1. PtAl₂: DFT (r2SCAN) relative volume of formation 9.19 %, ΔfH -279.57 kJ/mol, decomposition energy (compound minus competing phases) -8.58 kJ/mol, Young's modulus 120.400 GPa, B0 141.8 GPa, rigidity modulus 44.3 GPa
2. a-Si₀.₇₁La₀.₁₈B₀.₁₁OxNy (N/(N+O) = 0.27): r2SCAN+rVV10 (remark: a learned potential made the glass) lattice vibrational entropy at 300 K 1.79 k_B per atom, zero-point vibrational energy 100 meV atom⁻¹
3. C₂GeTi₃ MAX phase, double counting: fixed, bands: pbesol, kelvin: 600: PBEsol+DMFT at 600 K with a fixed double counting, paramagnetic PM-state E_gap (DMFT) 0.0 eV, m*/m_band (DMFT) 1.11, DMFT Sommerfeld coefficient Cel/T per formula unit 5.6 mJ/(mol K²), largest persistent on-site moment along one axis in the paramagnetic DMFT solution 0.05 μB, largest equal-time local moment along one axis in DMFT 1.55 μB [observed: C2GeTi3 (MAX phase, P63/mmc): band gap 0 eV (a metal, no gap), Sommerfeld coefficient 6.42 mJ/(mol K²) (low-temperature heat capacity)]
4. Mn2FeNi (space group Cmmm): PBEsol+DMFT coefficient of the T-linear term in the electronic heat capacity 42.72 mJ/(mol K²)
5. MnRhRuTa (space group F4̄3m): DFT (r2SCAN) energy above the ground-state hull 0.0 meV atom⁻¹, cohesion energy 6.25 eV per atom, DOS at EF 0.16 per eV per atom, bare Sommerfeld coefficient 1.56 mJ/(mol K²), D_calc 12.27 g/cm3, formation energy with SOC -0.520 eV per atom
6. CaNiZn11 (space group C2/m): DFT (r2SCAN) energy above the ground-state hull 38 meV atom⁻¹, cohesion energy 1.95 eV per atom, DOS at EF 0.36 per eV per atom, bare Sommerfeld coefficient 10.9 mJ/(mol K²), D_calc 7.01 g/cm3
7. Fe₂Ni₂Pd₂Pt (space group C2/m): DFT (r2SCAN) energy above the ground-state hull 79 meV atom⁻¹, cohesion energy 4.77 eV per atom, DOS at EF 0.71 per eV per atom, bare Sommerfeld coefficient 11.69 mJ/(mol K²), D_calc 11.53 g/cm3, formation energy with SOC -0.124 eV per atom
8. Ca₆Cu₂Sn₇ (space group C2/m): DFT (r2SCAN) energy above the ground-state hull 0.0 meV atom⁻¹, cohesion energy 3.49 eV per atom, DOS at EF 0.27 per eV per atom, bare Sommerfeld coefficient 9.6 mJ/(mol K²), D_calc 4.98 g/cm3, formation energy with SOC -0.618 eV per atom
9. Ru (ruthenium) (space group Pm3̄n): PBEsol+DMFT coefficient of the T-linear term in the electronic heat capacity 4.353 mJ/(mol K²) [observed: Ru (P63/mmc): Sommerfeld coefficient 3 mJ/(mol K²)]
10. PdSeTe₂ (space group P1̄): r2SCAN+rVV10 energy above the ground-state hull 104 meV atom⁻¹, cohesion energy 3.20 eV per atom, DOS at EF 0.31 per eV per atom, bare Sommerfeld coefficient 2.92 mJ/(mol K²), D_calc 6.63 g/cm3, formation energy with SOC -0.157 eV per atom
11. V4Fe2Si5 (space group Ibam): DFT (r2SCAN) phonon contribution to the entropy (T = 50 K) 7 J/(mol K), phonon contribution to the entropy (T = 100 K) 45 J/(mol K), phonon contribution to the entropy (T = 200 K) 147 J/(mol K), phonon contribution to the entropy (T = 298 K) 233 J/(mol K), phonon contribution to the entropy (T = 600 K) 409 J/(mol K), phonon contribution to the entropy (T = 1000 K) 546 J/(mol K)
12. Al₂CaSi₂ (space group P3̄m1): DFT (r2SCAN) energy above the ground-state hull 0.0 meV atom⁻¹, cohesion energy 4.08 eV per atom, DOS at EF 0.09 per eV per atom, bare Sommerfeld coefficient 1.05 mJ/(mol K²), D_calc 2.37 g/cm3 [observed: Sommerfeld coefficient 0.52 mJ/(mol K²) (Al2CaSi2 type, relaxation calorimetry)]
13. Zr2CuGe2 (space group C2/m): PET-MAD, by thermodynamic integration uMLIP-predicted melting point 1768 K, uMLIP-predicted latent heat of melting 136.0 kJ/mol, ΔV_fus/V from a universal MLIP 6.3 %
14. AsGa₃Se₃ (space group Cm): r2SCAN+rVV10 phonon contribution to the entropy (T = 50 K) 33.6 J/(mol K), phonon contribution to the entropy (T = 100 K) 90.3 J/(mol K), phonon contribution to the entropy (T = 200 K) 182.7 J/(mol K), phonon contribution to the entropy (T = 298 K) 246.4 J/(mol K), phonon contribution to the entropy (T = 600 K) 364.0 J/(mol K), phonon contribution to the entropy (T = 1000 K) 452.2 J/(mol K)
15. Co₄Sn (space group R3̄m): PBEsol+DMFT coefficient of the T-linear term in the electronic heat capacity 124.00 mJ/(mol K²)
16. amorphous Al44Ti33Si17La6 oxide: r2SCAN+rVV10 (remark: a learned potential made the glass) lattice vibrational entropy at 300 K 1.84 k_B per atom, zero-point vibrational energy 86.0 meV atom⁻¹
17. In₃NiSc₈ (space group P6₃mc): DFT (r2SCAN) energy above the ground-state hull 0.0 meV atom⁻¹, cohesion energy 4.13 eV per atom, DOS at EF 0.52 per eV per atom, bare Sommerfeld coefficient 14.8 mJ/(mol K²), D_calc 4.79 g/cm3
18. Ga₂Se₂Te (space group I4₁md): r2SCAN+rVV10 phonon contribution to the entropy (T = 50 K) 33.0 J/(mol K), phonon contribution to the entropy (T = 100 K) 78.0 J/(mol K), phonon contribution to the entropy (T = 200 K) 146.5 J/(mol K), phonon contribution to the entropy (T = 298 K) 192.5 J/(mol K), phonon contribution to the entropy (T = 600 K) 277.0 J/(mol K), phonon contribution to the entropy (T = 1000 K) 340.5 J/(mol K)
19. TiTa6Ru2 (space group C2/m): DFT (r2SCAN) energy above the ground-state hull 41 meV atom⁻¹, cohesion energy 7.52 eV per atom, DOS at EF 0.61 per eV per atom, bare Sommerfeld coefficient 12.87 mJ/(mol K²), D_calc 14.75 g/cm3, formation energy with SOC -0.305 eV per atom
20. Ag2CuTaS4 (space group Pmn21): DFT (r2SCAN) constant-volume heat capacity at 50 K 76.0 J/(mol K), constant-volume heat capacity at 100 K 123.2 J/(mol K), constant-volume heat capacity at 200 K 168.0 J/(mol K), constant-volume heat capacity at 298 K 183.2 J/(mol K), constant-volume heat capacity at 600 K 195.2 J/(mol K), constant-volume heat capacity at 1000 K 197.6 J/(mol K)
21. ordered Mg₀.₈Zn₀.₂O (space group C2/m): harmonic phonons in HSE06 (as a correction to r2SCAN's) S_vib (298 K, HSE06) 30.8 J/(mol K), isochoric phonon heat capacity at 298 K (harmonic, HSE06 hybrid functional) 37.8 J/(mol K), first phononic band gap edge ratio ω_top/ω_bottom from HSE06 (1 when there is no gap) 1, highest zone-centre mode wavenumber from HSE06 neglecting LO/TO splitting 602 1/cm, frequency of the most unstable phonon mode in HSE06 (negative, or 0 if all modes are stable) 0 1/cm, minimum Γ-point optical mode frequency with the HSE06 hybrid functional (imaginary modes negative) 151 1/cm
22. Ti2Pd3Al (space group Cmmm): DFT (r2SCAN) energy above the ground-state hull 26 meV atom⁻¹, cohesion energy 4.88 eV per atom, DOS at EF 0.70 per eV per atom, bare Sommerfeld coefficient 9.84 mJ/(mol K²), D_calc 8.08 g/cm3
23. IrF₃ (iridium trifluoride) (space group R3̄c): DFT (r2SCAN) crystal density (300 K) 8.43 g/cm3, bulk modulus without zero-point or thermal effects 67 GPa, modulus of hydrostatic compression at a temperature of 0 K 64 GPa, modulus of hydrostatic compression at a temperature of 300 K 62 GPa, isobaric heat capacity at 300 K 80.4 J/(mol K), specific heat capacity at 300 K 0.323 J/(g K)
24. Ge₂LaPdSi, (100) film, around 11 Å in thickness, indices relative to the ordered structure's axes, outermost La exchanged for Y: PBEsol+DMFT coefficient of the T-linear term in the electronic heat capacity 3.095 mJ/(mol K²)
25. CoIrRu₄ (space group P3m1), -0.8% [112̄0] uniaxial strain: PBEsol+DMFT coefficient of the T-linear term in the electronic heat capacity 24.282 mJ/(mol K²)
26. Ge₄La₂Pt₃Zr (space group P4̄m2): DFT (r2SCAN) energy above the ground-state hull 71 meV atom⁻¹, cohesion energy 5.64 eV per atom, DOS at EF 0.40 per eV per atom, bare Sommerfeld coefficient 9.4 mJ/(mol K²), D_calc 10.14 g/cm3, formation energy with SOC -1.022 eV per atom
27. Ga₆HfTi₅ (space group Immm): DFT (r2SCAN) energy above the ground-state hull 36 meV atom⁻¹, cohesion energy 4.41 eV per atom, DOS at EF 0.62 per eV per atom, bare Sommerfeld coefficient 17.5 mJ/(mol K²), D_calc 7.28 g/cm3, formation energy with SOC -0.505 eV per atom
28. Au₄Ba₇Cu (space group Cm): DFT (r2SCAN) energy above the ground-state hull 46 meV atom⁻¹, cohesion energy 3.16 eV per atom, DOS at EF 0.67 per eV per atom, bare Sommerfeld coefficient 19.0 mJ/(mol K²), D_calc 6.21 g/cm3, formation energy with SOC -0.504 eV per atom
29. WN (tungsten mononitride) (space group Pm3̄m): DFT (r2SCAN) lowest optical phonon frequency at Γ (imaginary shown as negative) 121.0 1/cm, orientation-averaged linear thermal expansion coefficient αL(300 K) 4.639 ×10⁻⁶ K⁻¹, overall Grueneisen parameter (T = 300 K) 1.920, Cp (300 K) 38.06 J/(mol K), S(298.15 K) 42.28 J/(mol K)
30. AlNdNi (space group P6̄2m): DFT (r2SCAN) constant-volume heat capacity at 50 K 24.9 J/(mol K), constant-volume heat capacity at 100 K 49.8 J/(mol K), constant-volume heat capacity at 200 K 66.3 J/(mol K), constant-volume heat capacity at 298 K 70.8 J/(mol K), constant-volume heat capacity at 600 K 73.8 J/(mol K), constant-volume heat capacity at 1000 K 74.4 J/(mol K)
31. As₂K₄Zn (space group R3̄m): r2SCAN+rVV10 phonon contribution to the entropy (T = 50 K) 55.3 J/(mol K), phonon contribution to the entropy (T = 100 K) 136.5 J/(mol K), phonon contribution to the entropy (T = 200 K) 242.9 J/(mol K), phonon contribution to the entropy (T = 298 K) 310.1 J/(mol K), phonon contribution to the entropy (T = 600 K) 429.8 J/(mol K), phonon contribution to the entropy (T = 1000 K) 518.7 J/(mol K)
32. B₂KO₆Sb (space group Cc): DFT (r2SCAN) constant-volume heat capacity at 50 K 29 J/(mol K), constant-volume heat capacity at 100 K 70 J/(mol K), constant-volume heat capacity at 200 K 124 J/(mol K), constant-volume heat capacity at 298 K 158 J/(mol K), constant-volume heat capacity at 600 K 210 J/(mol K), constant-volume heat capacity at 1000 K 233 J/(mol K)